| compound | space group | functional | remark | result |
|---|---|---|---|---|
| Mg1 O4 W1 | I4_1/a | PBEsol | - | unit-cell volume 259.4 Å³; number of formula units Z 4 |
| HfSnSe4 | P-1 | HSE06+D3(BJ) | - | unit-cell volume (Z = 1) 146.9 Å³ |
| HfNiGe2 | Pmn21 | r²SCAN | - | cell volume V (8 atoms) 128.1 Å³ |
| Co2 Mo1 Ni1 Si8 | R3m | GFN1-xTB (tight binding) | doubtful: it relaxed to a cell whose proportions differ from the given one's by over 8% | cell volume (hexagonal axes) 567.4 Å³; number of atoms in the cell 36; volume per atom 15.76 Å³ |
| Hf2 In1 Nb1 | Cmmm | r²SCAN+rVV10 | - | cell volume (8 atoms) 165.1 Å³ |
| BaMgCd | P-6m2 | HSE06 | - | unit cell volume (3 atoms) 107.4 Å³ |
| Nb6Fe2CuNi | Fmm2 | SevenNet-l3i5 (machine-learned potential) | - | cell volume V 632.1 Å³; number of atoms in the cell 40; volume per atom 15.80 Å³ |
| Na2 P1 Rh1 | P4/nmm | r²SCAN | - | unit-cell volume (Z = 2) 186.6 Å³ |